Calculated properties

With HSE06+D3, we obtain for LaHBr2 (space group P63/mmc) a unit cell volume of 193.0 Å³ and a number of formula units Z of 2.
With AM05, we obtain for AuRbKBr3Cl (space group Pm) a unit cell volume (Z = 1) of 245.7 Å³ and a volume per atom of 35.10 Å³.
Calculations on intermetallic CaNiIn3 (space group Pnma) with r²SCAN yield a unit cell volume (20 atoms) of 444.4 Å³.
With r²SCAN, we obtain for Ti8NbN (titanium niobium nitride) (space group Cmcm) a unit cell volume of 642.4 Å³, a number of formula units Z of 4 and a volume per atom of 16.06 Å³.